[r²SCAN] Zr3AlO (space group Pm-3m) (remark: the magnetic order is undecided): total magnetic moment per atom = 0.15 Bohr magnetons per atom